| crystal | space group | case | functional | remark | result |
|---|---|---|---|---|---|
| Y6CTe5 | C2/m | - | r2SCAN+rVV10 | - | CIELAB lightness L* 54; CIE a* 0.00; CIE 1976 b* coordinate -11; C* value in CIELAB color space 11 |
| ordered Mg0.5Cd0.5Se | Cm, no. 8 | - | r2SCAN+rVV10 | - | C46 -0.4 GPa |
| Mn2Sr5N6 | C2/c, no. 15 | (11-1) surface plane, terminated by Sr (out of SrN), with N (out of SrN) and Sr beneath, from the bulk band edges | DFT-HSE06 | - | surface electron affinity 2.33 eV |
| PtNiMn2N | P4/mmm, no. 123 | - | DFT-r2SCAN | - | real part of the dielectric constant at a wavelength of 633 nm 3.1; imaginary part of the dielectric constant at a wavelength of 633 nm 21 |
| Pt3CuNa4O8 | C2/m, no. 12 | - | r2SCAN shifted to the HSE06 gap | - | long-wavelength index of refraction 2.24; electronic dielectric constant 5.01; n(589 nm) 2.37; static electronic birefringence 0.364; birefringence at 589 nm 0.494; threshold energy for direct absorption of 1 per micrometer 2.78 eV |
| Rh2MnSc | P4/mmm, no. 123 | platinum substituting for rhodium, 1-in-16 replacement | r2SCAN+rVV10 | - | ΔE_sub -0.68 eV |
| Zr4N | Pm-3m | - | DFT-r2SCAN | - | electric field gradient Vzz at N 0.00 ×10²¹ V/m² |
| Al7Ag2Y2Sr | R-3m, no. 166 | - | DFT-r2SCAN | - | imaginary dielectric function ε2 (interband only) at 3 eV 15; imaginary dielectric function ε2 (interband only) at 5 eV 5.6 |
| MnAl2 | P4/mmm | on the lattice of MnGa2 | DFT (LDA) | - | net magnetization 0.24 μB/atom |
| Pb2RbF7 | Cmmm, no. 65 | - | DFT-r2SCAN | - | F 2p orbital occupancy per atom 5.6; band center ε_2p − EF of occupied F states -3.97 eV |
| Nb2PdS6 | C2/m | holes | HSE06+SOC | - | (S²σ/τ)_max at T = 300 K 8.0 ×10¹⁰ W/(m K² s); (S²σ/τ)_max at T = 600 K 16 ×10¹⁰ W/(m K² s); (S²σ/τ)_max at T = 900 K 19 ×10¹⁰ W/(m K² s) |
| Na2Cd(SO4)2 | C2/c | electrons | HSE06+SOC | - | Seebeck coefficient S at T = 600 K and doping concentration 1e+18 cm⁻³ -509 uV/K; Seebeck coefficient S at T = 600 K and doping concentration 1e+19 cm⁻³ -313 uV/K; Seebeck coefficient S at T = 600 K and doping concentration 1e+20 cm⁻³ -136 uV/K |
| ScRu6Ga5 | Immm | - | DFT-r2SCAN | - | Sc 3d orbital occupancy per atom 1.8; band center ε_3d − EF of occupied Sc states -2.24 eV; Ru 4d orbital occupancy per atom 7.4; band center ε_4d − EF of occupied Ru states -2.05 eV; Ga 4s orbital occupancy per atom 1.0; band center ε_4s − EF of occupied Ga states -7.25 eV |
| BaP8 | P-1 | O on P's site, site 2i at 0.1 0.38 0.67, in the growth that favours it most | r2SCAN with HSE06 band edges | - | formation energy (EF = Eg/2) 1.88 eV |
| HfCdTeO6 | P-31c, no. 163 | - | DFT-r2SCAN | - | electric field gradient Vzz at Te 2.24 ×10²¹ V/m²; (Vxx − Vyy)/Vzz at the Te site 0.00; electric field gradient Vzz at O 10.3 ×10²¹ V/m²; (Vxx − Vyy)/Vzz at the O site 0.45; magnitude of e²qQ/h at the O site 6.40 MHz; highest nuclear quadrupole resonance frequency of oxygen 1.85 MHz |
| hexagonal perovskite Ta4Ba5O15 | - | - | DFT-r2SCAN | - | vibrational frequency with the highest IR intensity 183 cm⁻¹; IR intensity of the most intense mode 7529 km/mol; total infrared intensity 27615 km/mol; frequency of the highest polar LO mode 867 cm⁻¹ |
| Bi7Ta3O18 | P1 | holes | r2SCAN+SOC | The holes are so heavy that they may hop rather than move in bands, which the calculation assumes | Seebeck coefficient S at T = 300 K and doping concentration 1e+18 cm⁻³ 666 uV/K; Seebeck coefficient S at T = 300 K and doping concentration 1e+19 cm⁻³ 467 uV/K; Seebeck coefficient S at T = 300 K and doping concentration 1e+20 cm⁻³ 266 uV/K; Seebeck coefficient S at T = 300 K and doping concentration 1e+21 cm⁻³ 52 uV/K |
| YVOSe2 | C2/m | at 300 K | DFT-r2SCAN | - | a-axis phonon thermal conductivity κph 3.2 W/mK; b-axis lattice thermal conductivity 4.1 W/mK; κL along c 2.6 W/mK |
| Al3Mo2V2 | R-3m, no. 166 | (0001) surface plane, 18.4 Å slab | DFT-PBEsol | - | vacuum work function 4.35 eV |
| m-HfO2 | - | complex formed by carbon substituting for oxygen and an interstitial hydrogen atom | DFT-HSE06 | shallow levels aren't counted | q_min (most negative stable charge) -3 e |
| Si5CGe4 | I-4m2, no. 119 | under +1.2% shear between [110] and [001] | DFT-HSE06 | - | energy relative to the unstrained structure 0.706 meV per atom; τ 1.003 GPa |
| Co2As | Amm2, no. 38 | (010) surface plane, Co-terminated, with As beneath | DFT-r2SCAN | - | vacuum work function 4.77 eV |
| HgCd3Te4 | P-4m2 | - | r2SCAN+rVV10 and r2SCAN | - | vibrational frequency with the highest IR intensity 142 cm⁻¹; IR intensity of the most intense mode 333 km/mol; total infrared intensity 1035 km/mol; frequency of the highest polar LO mode 163 cm⁻¹ |
| ScY2As2 | P4/mbm, no. 127 | - | DFT-r2SCAN | - | imaginary dielectric function ε2 (interband only) at 3 eV 12; imaginary dielectric function ε2 (interband only) at 5 eV 11 |